First-principles data

r²SCAN+rVV10 predicts that CsLiSiP2 in C2/m has a unit cell volume (20 atoms) of 484.4 Å³.
vdW-DF-cx gives rutile SnO₂ a unit cell volume of 76.16 Å³ and a number of atoms in the cell of 6.
PBE predicts that Na₂YAuCl₆ in Fm3̄m, no. 225 has a unit cell volume of 1206 Å³ and a number of atoms in the cell of 40.
optPBE-vdW predicts that Ir₃Co₄Ni in P4mm, no. 99 has a unit cell volume of 99.43 Å³ and a number of formula units Z of 1.
PBEsol predicts that Nb in Fd-3m has a unit cell volume (24 atoms) of 438.5 Å³.
r²SCAN+rVV10 predicts that C8H8Br in C222 has a unit cell volume (Z = 2) of 374.7 Å³.
PET-OMat-S (machine-learned potential) predicts that Cr₄SnS₈ in F4̄3m, no. 216 has a unit cell volume (Z = 4) of 1045 Å³.
MACE-MPA-0+D3(BJ) (machine-learned potential) gives PbHfO3 in C2/m a unit cell volume (20 atoms) of 305.5 Å³ and a volume per atom of 15.27 Å³.
r²SCAN+rVV10 predicts that lithium azide (LiN₃) has a unit cell volume of 83.30 Å³ and a number of atoms in the cell of 8.
r²SCAN+U predicts that K₂InNpCl₆ in C2/m, no. 12 has a unit cell volume (20 atoms) of 686.8 Å³.
r2SCAN gives NiPd5 in P4/nmm a unit cell volume of 171.1 Å³ and a number of formula units Z of 2.
r2SCAN gives Cu₂Bi in P6₃/mmc, no. 194 a unit cell volume (Z = 2) of 106.5 Å³ and a volume per atom of 17.75 Å³.
PBE+D3(BJ) predicts that HfZrTaSe₆ in P312, no. 149 has a unit cell volume (Z = 1) of 206.4 Å³.
PET-OMAD-S (machine-learned potential) gives YPt₂Ga₂ in I4/mmm, no. 139 a unit cell volume (10 atoms) of 176.1 Å³ and a volume per atom of 17.61 Å³.
r²SCAN+rVV10 gives HfWS in P4/nmm, no. 129 a unit cell volume of 104.0 Å³ and a number of formula units Z of 2.
r²SCAN+rVV10 gives AgGaSn₂Bi₄ in P2₁/m, no. 11 a unit cell volume (Z = 4) of 951.4 Å³.